Calculated properties

According to r²SCAN, SrCo<sub>2</sub>Al<sub>9</sub> (space group I4<sub>1</sub>/amd) has a Co 3d orbital occupancy per atom of 8.1, a normalized first moment of the occupied Co 3d projected density of states about E<sub>F</sub> of -1.94 eV, an Al 3p orbital occupancy per atom of 2.3 and a normalized first moment of the occupied Al 3p projected density of states about E<sub>F</sub> of -4.13 eV. At the r²SCAN level, Ca3Ga (space group P42/n) shows a Ga 4s orbital occupancy per atom of 1.7, a normalized first moment of the occupied Ga 4s projected density of states about E<sub>F</sub> of -5.77 eV, a Ga 4p orbital occupancy per atom of 3.7 and a normalized first moment of the occupied Ga 4p projected density of states about E<sub>F</sub> of -1.15 eV. According to r²SCAN, Sr<sub>3</sub>Al<sub>2</sub>HfO<sub>8</sub> (space group P-3m1) has an Al 3p orbital occupancy per atom of 0.7, an Al 3p-band center vs. VBM (occupied states) of -3.07 eV, a Hf 5d orbital occupancy per atom of 1.8, a Hf 5d-band center vs. VBM (occupied states) of -3.83 eV, an O 2p orbital occupancy per atom of 5.2 and an O 2p-band center vs. VBM (occupied states) of -2.32 eV. According to r²SCAN, Cs2ZnSn (space group Cmcm) has a Sn 5p orbital occupancy per atom of 4.0 and a Sn 5p-band center vs. VBM (occupied states) of -1.08 eV. At the r²SCAN+rVV10 level, Fe(H2PO2)3 (space group R-3) shows a Fe 3d orbital occupancy per atom of 5.7, a Fe 3d-band center vs. VBM (occupied states) of -4.05 eV, a H 1s orbital occupancy per atom of 1.0, a H 1s-band center vs. VBM (occupied states) of -4.37 eV, a P 3p orbital occupancy per atom of 1.9 and a P 3p-band center vs. VBM (occupied states) of -5.28 eV. According to r²SCAN+rVV10, PbSnSe<sub>2</sub> (space group P4/mmm) has a Se 4p orbital occupancy per atom of 4.5 and a normalized first moment of the occupied Se 4p projected density of states about E<sub>F</sub> of -3.26 eV. According to r²SCAN+rVV10, C<sub>5</sub>H<sub>5</sub>AgO<sub>4</sub> (space group P2<sub>1</sub>) has an O 2p orbital occupancy per atom of 4.6 and an O 2p-band center vs. VBM (occupied states) of -4.48 eV. At the r²SCAN level, CrCoIr<sub>3</sub> (space group P-1) shows a Cr 3d orbital occupancy per atom of 5.0, a normalized first moment of the occupied Cr 3d projected density of states about E<sub>F</sub> of -2.34 eV, a Co 3d orbital occupancy per atom of 7.7, a normalized first moment of the occupied Co 3d projected density of states about E<sub>F</sub> of -2.65 eV, an Ir 5d orbital occupancy per atom of 7.9 and a normalized first moment of the occupied Ir 5d projected density of states about E<sub>F</sub> of -3.88 eV. According to r²SCAN, MgVPd4 (space group P4/mmm) has a V 3d orbital occupancy per atom of 3.7, a normalized first moment of the occupied V 3d projected density of states about E<sub>F</sub> of -1.76 eV, a Pd 4d orbital occupancy per atom of 9.4 and a normalized first moment of the occupied Pd 4d projected density of states about E<sub>F</sub> of -2.90 eV. According to r²SCAN+rVV10, C16H12Cu2HgI4N2S (space group C2/c) has a N 2p orbital occupancy per atom of 3.7, a N 2p-band center vs. VBM (occupied states) of -5.50 eV, a H 1s orbital occupancy per atom of 0.7, a H 1s-band center vs. VBM (occupied states) of -6.58 eV, a Cu 3d orbital occupancy per atom of 9.7 and a Cu 3d-band center vs. VBM (occupied states) of -1.23 eV. At the r²SCAN level, BaVO<sub>2</sub>(SeO<sub>3</sub>)F (space group Pbca) shows a Ba 5p orbital occupancy per atom of 5.9, a Ba 5p-band center vs. VBM (occupied states) of -9.75 eV, a V 3d orbital occupancy per atom of 2.9, a V 3d-band center vs. VBM (occupied states) of -2.91 eV, a Se 4p orbital occupancy per atom of 2.1 and a Se 4p-band center vs. VBM (occupied states) of -4.32 eV. At the r²SCAN level, Ti<sub>2</sub>AgSn (space group P4/mmm) shows a Sn 5p orbital occupancy per atom of 3.3 and a normalized first moment of the occupied Sn 5p projected density of states about E<sub>F</sub> of -3.41 eV. According to r²SCAN+rVV10, NaSmCl<sub>4</sub> (space group P-1) has a Sm 5d orbital occupancy per atom of 1.6, a Cl 3p orbital occupancy per atom of 5.5 and a Cl 3p-band center vs. VBM (occupied states) of -1.29 eV. At the r²SCAN level, V<sub>4</sub>CrGa (space group C2/m) shows a V 3d orbital occupancy per atom of 3.9, a normalized first moment of the occupied V 3d projected density of states about E<sub>F</sub> of -1.61 eV, a Cr 3d orbital occupancy per atom of 5.1, a normalized first moment of the occupied Cr 3d projected density of states about E<sub>F</sub> of -1.94 eV, a Ga 4s orbital occupancy per atom of 1.2 and a normalized first moment of the occupied Ga 4s projected density of states about E<sub>F</sub> of -7.42 eV. At the r²SCAN+rVV10 level, ScGaTe<sub>3</sub> (space group Pnma) shows a Sc 3d orbital occupancy per atom of 1.7, a Sc 3d-band center vs. VBM (occupied states) of -2.30 eV, a Ga 4s orbital occupancy per atom of 1.1, a Ga 4s-band center vs. VBM (occupied states) of -7.35 eV, a Ga 4p orbital occupancy per atom of 2.0 and a Te 5s orbital occupancy per atom of 1.7. At the r²SCAN+rVV10 level, In<sub>6</sub>ICl<sub>5</sub> (space group C2/m) shows an In 5s orbital occupancy per atom of 1.8, an In 5s-band center vs. VBM (occupied states) of -3.30 eV, an In 5p orbital occupancy per atom of 0.9, an I 5p orbital occupancy per atom of 5.2, an I 5p-band center vs. VBM (occupied states) of -2.94 eV and a Cl 3p orbital occupancy per atom of 5.4. According to r²SCAN, Cu<sub>2</sub>AgAu<sub>2</sub>Ga<sub>2</sub> (space group C2/m) has a Cu 3d orbital occupancy per atom of 9.7, a normalized first moment of the occupied Cu 3d projected density of states about E<sub>F</sub> of -3.31 eV, an Ag 4d orbital occupancy per atom of 9.8, a normalized first moment of the occupied Ag 4d projected density of states about E<sub>F</sub> of -5.12 eV, an Au 5d orbital occupancy per atom of 9.7 and a normalized first moment of the occupied Au 5d projected density of states about E<sub>F</sub> of -5.05 eV. According to r²SCAN, PdAuIn<sub>2</sub> (space group P-3m1) has a Pd 4d orbital occupancy per atom of 9.3, a normalized first moment of the occupied Pd 4d projected density of states about E<sub>F</sub> of -3.31 eV, an Au 5d orbital occupancy per atom of 9.6, a normalized first moment of the occupied Au 5d projected density of states about E<sub>F</sub> of -5.06 eV, an In 5s orbital occupancy per atom of 1.3 and a normalized first moment of the occupied In 5s projected density of states about E<sub>F</sub> of -5.36 eV. According to r²SCAN, Rb2Mg2TeO6 (space group C2/m) has a Rb 4p orbital occupancy per atom of 6.0, a Rb 4p-band center vs. VBM (occupied states) of -9.61 eV, a Te 5s orbital occupancy per atom of 0.7, a Te 5s-band center vs. VBM (occupied states) of -8.51 eV, a Te 5p orbital occupancy per atom of 1.3 and a Te 5p-band center vs. VBM (occupied states) of -4.54 eV. At the r²SCAN+rVV10 level, C<sub>21</sub>H<sub>15</sub>ClO<sub>2</sub>S (space group P-1) shows a C 2p orbital occupancy per atom of 2.8, a C 2p-band center vs. VBM (occupied states) of -5.08 eV, a H 1s orbital occupancy per atom of 0.7, a H 1s-band center vs. VBM (occupied states) of -5.93 eV, an O 2p orbital occupancy per atom of 4.4 and an O 2p-band center vs. VBM (occupied states) of -4.40 eV. According to r²SCAN+rVV10, Cs2CuMnSe4 (space group Fddd) has a Cs 5p orbital occupancy per atom of 6.0, a normalized first moment of the occupied Cs 5p projected density of states about E<sub>F</sub> of -8.57 eV, a Cu 3d orbital occupancy per atom of 9.6, a normalized first moment of the occupied Cu 3d projected density of states about E<sub>F</sub> of -2.74 eV, a Mn 3d orbital occupancy per atom of 5.5 and a normalized first moment of the occupied Mn 3d projected density of states about E<sub>F</sub> of -3.17 eV. At the r²SCAN level, Y<sub>2</sub>CrZnC (space group P4/mmm) shows an Y 4d orbital occupancy per atom of 2.2, a normalized first moment of the occupied Y 4d projected density of states about E<sub>F</sub> of -2.15 eV, a Cr 3d orbital occupancy per atom of 4.9, a normalized first moment of the occupied Cr 3d projected density of states about E<sub>F</sub> of -2.40 eV, a Zn 3d orbital occupancy per atom of 9.9 and a normalized first moment of the occupied Zn 3d projected density of states about E<sub>F</sub> of -7.14 eV. At the r²SCAN level, orthorhombic yttrium tungstate shows an Y 4d orbital occupancy per atom of 1.0, an Y 4d-band center vs. VBM (occupied states) of -2.43 eV, a W 5d orbital occupancy per atom of 3.1, a W 5d-band center vs. VBM (occupied states) of -3.21 eV, an O 2p orbital occupancy per atom of 4.8 and an O 2p-band center vs. VBM (occupied states) of -1.66 eV. According to r²SCAN+U, CuMoO<sub>4</sub> (copper molybdate) (space group Cmcm) has a Cu 3d orbital occupancy per atom of 9.1, a Cu 3d-band center vs. VBM (occupied states) of -3.19 eV, a Mo 4d orbital occupancy per atom of 3.4, a Mo 4d-band center vs. VBM (occupied states) of -3.96 eV, an O 2p orbital occupancy per atom of 4.8 and an O 2p-band center vs. VBM (occupied states) of -2.62 eV. According to r²SCAN, Li<sub>2</sub>AgCl<sub>3</sub> (space group Fdd2) has an Ag 4d orbital occupancy per atom of 9.9, an Ag 4d-band center vs. VBM (occupied states) of -1.42 eV, a Cl 3p orbital occupancy per atom of 5.7 and a Cl 3p-band center vs. VBM (occupied states) of -2.43 eV. According to r²SCAN, VNiRuGa (space group F-43m) has a Ga 4s orbital occupancy per atom of 1.2, a normalized first moment of the occupied Ga 4s projected density of states about E<sub>F</sub> of -7.89 eV, a Ga 4p orbital occupancy per atom of 2.6 and a normalized first moment of the occupied Ga 4p projected density of states about E<sub>F</sub> of -3.98 eV. According to r²SCAN+U, K<sub>6</sub>NpO<sub>6</sub> (space group R-3) has an O 2p orbital occupancy per atom of 4.9 and an O 2p-band center vs. VBM (occupied states) of -1.26 eV. At the r²SCAN+U level, Ni<sub>2</sub>Si(P<sub>2</sub>O<sub>7</sub>)<sub>2</sub> (space group C2/c) shows an O 2p orbital occupancy per atom of 5.1 and an O 2p-band center vs. VBM (occupied states) of -3.52 eV. At the r²SCAN+rVV10 level, RbBS<sub>2</sub> (space group R-3c) shows a Rb 4p orbital occupancy per atom of 6.0, a Rb 4p-band center vs. VBM (occupied states) of -10.04 eV, a B 2p orbital occupancy per atom of 2.3, a S 3p orbital occupancy per atom of 4.6 and a S 3p-band center vs. VBM (occupied states) of -2.27 eV. At the r²SCAN level, VMnFe<sub>2</sub> (space group F-43m) shows a V 3d orbital occupancy per atom of 3.9, a normalized first moment of the occupied V 3d projected density of states about E<sub>F</sub> of -2.20 eV, a Mn 3d orbital occupancy per atom of 5.9, a normalized first moment of the occupied Mn 3d projected density of states about E<sub>F</sub> of -2.06 eV, a Fe 3d orbital occupancy per atom of 6.8 and a normalized first moment of the occupied Fe 3d projected density of states about E<sub>F</sub> of -2.40 eV. According to r²SCAN, La5InAl4 (space group P4/mmm) has an In 5p orbital occupancy per atom of 1.9, a normalized first moment of the occupied In 5p projected density of states about E<sub>F</sub> of -1.45 eV, an Al 3p orbital occupancy per atom of 1.9 and a normalized first moment of the occupied Al 3p projected density of states about E<sub>F</sub> of -1.50 eV. At the r²SCAN level, Ba<sub>2</sub>HfP<sub>2</sub>N<sub>6</sub> (space group R-3m) shows a Ba 5p orbital occupancy per atom of 5.9, a Ba 5p-band center vs. VBM (occupied states) of -12.35 eV, a Hf 5d orbital occupancy per atom of 2.0, a Hf 5d-band center vs. VBM (occupied states) of -4.31 eV, a P 3p orbital occupancy per atom of 1.5 and a P 3p-band center vs. VBM (occupied states) of -5.21 eV.